Simulation summary

Compound & Symmetry & Functional & Remark & Result \\
\hline
Hf$_2$TaC$_3$ & #164 & PBEsol & without LO-TO splitting & highest zone-center phonon 660 cm-1 \\
SrPt2As2 & I4/mmm & r2SCAN+rVV10 & - & volume 20.2 Å³/atom \\